Co_Pt substitutional defect at the interface between PtSi(110) and Si(111), impurity sheet density 1.3×10¹⁴ cm⁻²; HSE06 (remark: an idealized interface; the same calculation in r2SCAN failed its lab check); dopant energy at the interface relative to that in bulk PtSi 0.36 eV; n-type SBH modulation by the interfacial dopant, relative to the undoped contact 0.07 eV
rhombohedral CaCO$_{3}$(10$\bar{1}$1)/trigonal GaPO$_{4}$(10$\bar{1}$0) stack, lattice match 3; r²SCAN+rVV10; smallest cross-interface atomic separation 1.84 Å
monoclinic TmO(OH); r2SCAN; electron m* (∥ b) 0.39 m0; m$_{e}$* (⊥ bc) 0.47 m0; electron mass parallel to the c-axis 0.53 m0
ordered ZnTe$_{0.375}$Se$_{0.625}$ (No. 8); r²SCAN+D3(BJ); hole effective mass (harmonic mean over directions) 0.391 m0; mixing enthalpy with respect to R$\bar{3}$m ZnTe and R$\bar{3}$m ZnSe 10.30 meV per atom
TiCoNiGa (No. 119), pressurized to 4 GPa; rMS-RPBEl; volume per atom 12.1 Å3/atom
NbPt$_{2}$S$_{2}$Se$_{4}$ (No. 156); PBEsol+DMFT; maximum long-time d-shell magnetic moment in the paramagnetic phase 0.253 μB; largest instantaneous d-shell moment m$_{inst}$ 1.703 μB; quasiparticle mass enhancement 1.176
CaBeP (No. 194); r²SCAN, from the Fermi surface; direction-averaged plasma frequency 4.23 eV
amorphous Hf75Si9Zr9Ta7 oxide; r²SCAN+rVV10 (remark: a learned potential made the glass; this method failed its lab check; its conductivities tend to be low); k$_{AF}$ (T = 300 K) 0.809 W m-1 K-1; thermal diffusivity coefficient at room temperature 0.324 mm²/s